Computed values

Co₅GaB₂ (space group Immm); r2SCAN; bandwidth of hyperbolic dispersion 0.00 eV; C* 6; L* colour parameter 78; a* (CIE 1976 L*a*b*) 1; b* value 6; lowest principal plasma energy 4.33 eV
MgTiIn₂ (space group P4/mmm); r²SCAN+rVV10; bandwidth of hyperbolic dispersion 0.07 eV; C* 3; L* colour parameter 78; a* (CIE 1976 L*a*b*) -3; b* value -1; lowest principal plasma energy 2.42 eV
ZrTa2C3 (space group Immm); r2SCAN; bandwidth of hyperbolic dispersion 0.00 eV; C* 19; L* colour parameter 64; a* (CIE 1976 L*a*b*) 16; b* value 12; lowest principal plasma energy 6.40 eV
Ti2Ge3Si (space group Pmma); r2SCAN; bandwidth of hyperbolic dispersion 0.00 eV; C* 1; L* colour parameter 77; a* (CIE 1976 L*a*b*) 1; b* value -1; lowest principal plasma energy 1.89 eV